Simulation summary

r2SCAN predicts that Ce$_2$Se$_5$Zr (Pnma, no. 62) has a net magnetization of 0.25 μB/atom. rSCAN gives Cs4Sn2Cl4IBr3 (Amm2) an electron effective mass of 0.28 m₀. r2SCAN+U gives CoIrLaO$_6$ (P312, no. 149) an effective mass of holes in the a–b plane of 14 m₀ and a hole mass parallel to the c-axis of 7.7 m₀. r2SCAN predicts that Co$_5$NbPtTi (Pmm2, no. 25) (remark: doubtful: the cells may be in different spin or electronic states, so their differences needn't come from the stated change) has a mean density of states in a window of roughly ±0.2 eV centred on E$_F$ of 0.698 states/eV per atom. r2SCAN predicts that IrRu$_3$Si$_5$W (P4mm, no. 99) has an average volume per atom of 12.9 Å³/atom. r2SCAN predicts that AM-1 (Na$_2$TiSi$_4$O$_{11}$·2H$_2$O) has a bulk-to-shear modulus ratio of 1.87, a longitudinal elastic wave velocity (v$_l$) of 6.08 km s⁻¹, a v$_t$ of 3.40 km s⁻¹, an average speed of sound of 3.78 km s⁻¹, a Debye temp. of 491 K and a theoretical minimum κ$_L$ of 1.4 W/m·K. HSE06 predicts that a (102) slab of BeHgS$_2$ (I-42d, no. 122) (outermost layer S, subsurface Hg$_2$Be$_2$S$_2$, from the bulk band edges) has a surface electron affinity (EA) of 4.13 eV. r2SCAN gives BaCuMgSe$_3$ (Cmcm, no. 63) a shear modulus of elasticity of 18.7 GPa, a Young's modulus (Y) of 49.5 GPa, a Poisson coefficient of 0.32, a density ρ of 5.27 g/cc, a hydrostatic bulk modulus of 45.6 GPa and an elastic anisotropy (universal index) of 1.1. r2SCAN+rVV10 gives Ag$_2$BaGaSe$_4$ (I222, no. 23) (remark: metallic, and in good metals electrons carry most of the heat) a bulk-to-shear modulus ratio of 2.46, a longitudinal elastic wave velocity (v$_l$) of 3.53 km s⁻¹, a v$_t$ of 1.81 km s⁻¹, an average speed of sound of 2.03 km s⁻¹, a Debye temp. of 206 K and a theoretical minimum κ$_L$ of 0.46 W/m·K. r2SCAN gives CdIn$_2$Na (Cmcm, no. 63) a Drude plasma frequency of 4.67 eV, a root-mean-square Fermi velocity of 9.61 ×10⁵ m/s, a resistivity–mean free path product (ρλ) of 22.6 ×10⁻¹⁶ Ω m², a ħω_p,min of 4.06 eV, a largest principal plasma frequency of 5.20 eV and a ρλ product along the best axis of 18.7 ×10⁻¹⁶ Ω m². r2SCAN predicts that K4CdAsP (R3m) (on the lattice of K4ZnAsP) has a mean nearest-neighbour distance of 2.894 Å and a Cd-site bond length averaged over the 2 nearest neighbours of 2.415 Å. r2SCAN with HSE06 band edges predicts that the β-Ga$_2$O$_3$ (100)–FeAs interface (remark: this method failed its lab check) has an n-SBH of 0.59 eV and a p-SBH of 3.60 eV. r2SCAN gives Ca3Ag2AuIn3 (P-62m) (remark: metallic, and in good metals electrons carry most of the heat) a bulk-to-shear modulus ratio of 3.19, a longitudinal elastic wave velocity (v$_l$) of 3.39 km s⁻¹, a v$_t$ of 1.59 km s⁻¹, an average speed of sound of 1.79 km s⁻¹, a Debye temp. of 185 K and a theoretical minimum κ$_L$ of 0.44 W/m·K. r2SCAN predicts that FePd15Sn4 (P4/mmm) has a nearest-neighbour Fe–Pd distance of 2.72 Å, a minimum Pd–Pd interatomic distance of 2.72 Å and a nearest-neighbour Pd–Sn distance of 2.82 Å. r2SCAN+rVV10 predicts that Ag$_{14}$Mg$_2$Te$_9$ (P-1, no. 2) has an enthalpy of formation of -0.18 eV/atom. r2SCAN predicts that Ca3TeO6 (R-3) (at 300 K) has a wavenumber below which modes carry 50% of the heat in a polycrystal with 100 nm grains of 85 cm⁻¹ and a wavenumber below which modes carry 90% of the heat in a polycrystal with 100 nm grains of 190 cm⁻¹. r2SCAN predicts that Fe2HfSn (Fm-3m) has a volume-specific absorption cross-section σ$_{abs}$/V of a small sphere in H₂O (400–700 nm) of 13 μm²/μm³ and a volume-specific absorption cross-section σ$_{abs}$/V of a small sphere in H₂O (700–1350 nm) of 5.4 μm²/μm³. r2SCAN gives AgInZn$_6$ (Pmm2, no. 25) a PDOS(E$_F$) of silver 4d orbitals per eV per atom of Ag of 0.045, a PDOS(E$_F$) of zinc 3d orbitals per eV per atom of Zn of 0.006, a PDOS(E$_F$) of indium 5s orbitals per eV per atom of In of 0.089 and a PDOS(E$_F$) of indium 5p orbitals per eV per atom of In of 0.30. r2SCAN shifted to the HSE06 gap gives Ca$_2$O$_8$PaPu (Cmmm, no. 65) a theoretical energy difference ΔE (absorption onset minus band gap) of 0.24 eV, a threshold energy for direct absorption of 10 per micrometer of 3.24 eV, a direct absorption coefficient at 589 nm of 0.00 per μm and a photovoltaic efficiency limit of a 0.5 μm film from direct optical transitions of 6.7 %. PBEsol predicts that ordered In$_{0.25}$Ga$_{0.75}$S (Pm, no. 6) has a transverse acoustic velocity v$_T$ in polycrystalline form of 2.335 km s⁻¹ and a θ$_D$ from elastic constants of 279.2 K. r2SCAN gives a (110) slab of luzonite-type Ga$_{0.75}$Al$_{0.25}$As a surface formation energy of 0.75 J/m^2. r2SCAN+U shifted to the HSE06 gap predicts that CrVCl4 (C2/c) has a static index of refraction (electronic only) of 1.81, an ion-clamped dielectric constant of 3.26, a n(589 nm) of 1.84, a zero-frequency electronic birefringence Δn(0) of 0.043, a birefringence (λ = 589 nm) of 0.043 and a ν$_d$ of 30. HSE06 predicts that Fe$_7$O$_{18}$Ti$_5$ (P1, no. 1) has a theoretical smallest direct gap of 1.45 eV. rev-vdW-DF2 gives BrCl$_3$OW (P1, no. 1) an average volume per atom of 24.0 Å³/atom. r2SCAN+rVV10 gives BrCl$_4$Cu (C2/c, no. 15) a ΔE$_{hull}$ of 71 meV/atom, a cohesive energy of 2.22 eV/atom and a density ρ of 2.83 g/cc. r2SCAN+rVV10 predicts that Br$_7$Ga$_2$Hg$_2$ (Cm, no. 8) has a Drude plasma frequency of 1.28 eV, a root-mean-square Fermi velocity of 2.54 ×10⁵ m/s, a resistivity–mean free path product (ρλ) of 81.3 ×10⁻¹⁶ Ω m², a ħω_p,min of 0.61 eV, a largest principal plasma frequency of 1.84 eV and a ρλ product along the best axis of 43.5 ×10⁻¹⁶ Ω m². HSE06+BSE gives O$_2$Si (I4$_1$/amd, no. 141) an exciton binding energy (lowest direct state) of 0.726 eV and a n$_{BSE}$(589 nm) of 1.752. Measurements on O2Si (amorphous, fused quartz) find a refractive index of 1.46 (visible). Measurements on O2Si (α-quartz, P3121) find an exciton binding energy of 0.6 eV (single crystal, approximate, absorption edge minus first exciton peak). r2SCAN+rVV10 gives AuAsSe (P21/c) a main component V$_{zz}$ of the EFG tensor at As of 14.9 ×10²¹ V/m², an EFG asymmetry parameter η at the As site of 0.10, an As NQCC (absolute value) of 112 MHz, a highest ν$_{NQR}$(As) of 56.0 MHz, a main component V$_{zz}$ of the EFG tensor at Se of 22.1 ×10²¹ V/m² and an EFG asymmetry parameter η at the Se site of 0.53. HISS predicts that hexagonal GeSb$_4$Te$_7$ (P-3m1, no. 164) has a theoretical minimum direct band gap of 0.638 eV. r2SCAN gives Tl3NbO4 (Imm2) (at 4 GPa) a lowest zone-center optical phonon frequency (negative if imaginary) of 38.71 cm⁻¹, an average high-frequency dielectric constant of 5.511 and a directionally averaged long-wavelength refractive index of 2.348. r2SCAN with HSE06 band edges predicts that N on O's site in La2MoO6 (I41/acd) (site 32g at 0.17 0.08 0.84) (remark: further charges may be stable) has a number of unpaired electrons in the +3 charge state of 2, a number of unpaired electrons in the +2 charge state of 1, a number of unpaired electrons in the +1 charge state of 0.00 and a number of unpaired electrons in the -1 charge state of 0.00. r2SCAN+rVV10 predicts that Au$_3$Bi$_2$Na$_3$ (R-3m, no. 166) has a compression modulus of 35 GPa.